Fe<sub>4</sub>O<sub>13</sub>Sb<sub>5</sub> [P-1]; HISS (remark: not the ground state); magnetic moment: 19.00 μB per formula unit